optB86b-vdW gives MoSBr [F-43m] a unit cell volume (Z = 16) of 981.6 Å³. r2SCAN meta-GGA predicts that D019 Ti3In [P63/mmc] has a unit cell volume of 143.8 Å³ and a number of atoms in the cell of 8. PET-OMat-S (machine-learned potential) gives monoclinic SnTiMoTe6 [Cm, monoclinic] a unit cell volume of 507.0 Å³, a number of atoms in the cell of 18 and a volume per atom of 28.17 Å³. r2SCAN+rVV10 predicts that monoclinic Cu2CdSiTe2S2 [C2, monoclinic] has a unit cell volume of 366.4 Å³ and a number of formula units Z of 2. DFT (PBEsol) predicts that WCo8 [I4/mmm] has a unit cell volume (18 atoms) of 193.9 Å³ and a volume per atom of 10.77 Å³. PET-OMat-S (machine-learned potential) gives AuBi2Te [R-3m] a unit cell volume (hexagonal axes, 12 atoms) of 359.0 Å³ and a volume per atom of 29.92 Å³. r2SCAN meta-GGA gives Ta5NbCd4 [Cmmm] a unit cell volume of 384.0 Å³ and a number of formula units Z of 2. DFT (PBEsol) gives TiTc2Al2 [I4/mmm] a unit cell volume of 143.3 Å³ and a number of atoms in the cell of 10. r2SCAN meta-GGA gives tetragonal CaSc4Ga5 [P4/mmm, tetragonal] a unit cell volume of 196.1 Å³ and a number of formula units Z of 1. r2SCAN meta-GGA predicts that tetragonal NpNiB4 [P4/mmm, tetragonal] has a unit cell volume (6 atoms) of 59.76 Å³. BLYP+D3 gives monoclinic Ba2BiSbO6 a unit cell volume (20 atoms) of 339.6 Å³ and a volume per atom of 16.98 Å³. r2SCAN+rVV10 gives monoclinic Rb2MgUTe4 [P2/m, monoclinic] a unit cell volume of 288.6 Å³ and a number of formula units Z of 1. MACE-MPA-0 (machine-learned potential) predicts that tetragonal Na2La2Si3O10 [I4/mmm, tetragonal] has a unit cell volume of 379.1 Å³ and a number of atoms in the cell of 34. HSE06+D3 gives orthorhombic GaTeBr [Pnma, orthorhombic] a unit cell volume (12 atoms) of 368.0 Å³. MACE-MPA-0 (machine-learned potential) predicts that orthorhombic MoSb2 [Pnnm, orthorhombic] has a unit cell volume of 142.4 Å³ and a number of formula units Z of 2. DFT (PBEsol) gives trigonal HgSn2Se2Te [P3m1, trigonal] a unit cell volume of 159.0 Å³ and a number of atoms in the cell of 6. rVV10 gives C18H12N2Se2 [P-1] a unit cell volume (34 atoms) of 360.5 Å³ and a volume per atom of 10.60 Å³. DFT (PBE) predicts that B2NAs [C2/m] has a unit cell volume (16 atoms) of 181.2 Å³. DFT (PBE) gives cubic Mg3GaC [Pm-3m, cubic] a unit cell volume (Z = 1) of 87.49 Å³ and a volume per atom of 17.50 Å³. MACE-MPA-0 (machine-learned potential) gives orthorhombic CaNbIr2Zn [F222, orthorhombic] a unit cell volume of 388.2 Å³, a number of formula units Z of 4 and a volume per atom of 19.41 Å³. r2SCAN meta-GGA predicts that marcasite-type osmium ditelluride has a unit cell volume (Z = 2) of 139.4 Å³ and a volume per atom of 23.24 Å³. PET-OMat-S (machine-learned potential) predicts that 3R-LaCuO2 has a unit cell volume (hexagonal axes, Z = 3) of 219.2 Å³. DFT (PBEsol) gives trigonal ScYAl2O6 [P-3m1, trigonal] a unit cell volume of 110.0 Å³, a number of formula units Z of 1 and a volume per atom of 11.00 Å³. rigid-ion Morse (force field) gives rhombohedral Ba3MgO4 [R-3c, rhombohedral] a unit cell volume (hexagonal axes, 48 atoms) of 908.9 Å³.